FeGaInMn [Pmmm, #47], -2% isotropic strain within the (010) plane; r2SCAN; density of states within about 0.2 eV of the Fermi level 0.365 states/eV per atom; mean Fermi velocity 6.520 10⁵ m/s; spin polarisation near the Fermi level -7.53 %; largest spin moment on one atom 3.630 μB; energy relative to the unstrained cell 8.782 meV/atom; mean in-plane stress, positive in tension -4.694 GPa
Al2GaGeLa2 [P-6m2, #187], -0.5% isotropic strain within the (0001) plane; WC; density of states within about 0.2 eV of the Fermi level 0.438 states/eV per atom; energy relative to the unstrained cell 0.707 meV/atom; mean in-plane stress, positive in tension -0.907 GPa
Al5Pt4Rh(110) slab [P4/m, #83], 9.5 Å slab; r2SCAN; density of states within about 0.2 eV of the Fermi level 0.415 states/eV per atom
La2PdRh2Sn3 [Amm2, #38], +2% isotropic strain within the (001) plane; r2SCAN; density of states within about 0.2 eV of the Fermi level 0.671 states/eV per atom; energy relative to the unstrained cell 5.845 meV/atom; mean in-plane stress, positive in tension 1.851 GPa
Mn3Pt [Pm-3n]; r2SCAN; density of states within about 0.2 eV of the Fermi level 0.656 states/eV per atom; spin polarisation near the Fermi level -53.36 %; shear modulus (Hill average) 48.73 GPa; Young's modulus (Hill average) 128.2 GPa; elastic constant C11 222.2 GPa; elastic constant C12 62.94 GPa
AuLaPd2 [R3m, #160]; HSE06; density of states within about 0.2 eV of the Fermi level 0.378 states/eV per atom; mean Fermi velocity 6.408 10⁵ m/s
AuIn2SnBi [P3m1], +3% biaxial strain in the (0001) plane; LDA; density of states within about 0.2 eV of the Fermi level 0.444 states/eV per atom; mean in-plane stress, positive in tension 1.836 GPa
MgYPd4Sn2 [R-3m], (11-20) surface, 11.5 Å film; HSE06; density of states within about 0.2 eV of the Fermi level 0.365 states/eV per atom
HfTiZn4Al2 [P-6m2]; r²SCAN+SOC; density of states within about 0.2 eV of the Fermi level 0.627 states/eV per atom
Zr3O [P6322]; PBEsol; density of states within about 0.2 eV of the Fermi level 0.703 states/eV per atom
ordered ScSi0.5Ge0.5 [Amm2, #38], +1.12% shear, axes [010] and [001]; OFR2; density of states within about 0.2 eV of the Fermi level 0.492 states/eV per atom; mean Fermi velocity 4.478 10⁵ m/s; energy relative to the unstrained cell 0.459 meV/atom; shear stress 0.700 GPa
Ti2TaRu6Al3 [P-3m1], (10-10) surface, 7.4 Å film; vdW-DF2; density of states within about 0.2 eV of the Fermi level 0.750 states/eV per atom
AgSr2(101) slab [I4/mcm, #140], 15.8 Å slab; HSE06 (remark: doubtful); density of states within about 0.2 eV of the Fermi level 0.658 states/eV per atom
Al7AuCa2 [P4mm, #99]; LDA (VWN); density of states within about 0.2 eV of the Fermi level 0.241 states/eV per atom
HfTaNb2C4 [R3m], (11-20) surface, 7.9 Å film; TM; density of states within about 0.2 eV of the Fermi level 0.353 states/eV per atom
AgPt [P4/nmm, #129], cell parameters taken from RuPt; WC; density of states within about 0.2 eV of the Fermi level 0.773 states/eV per atom; mean Fermi velocity 4.563 10⁵ m/s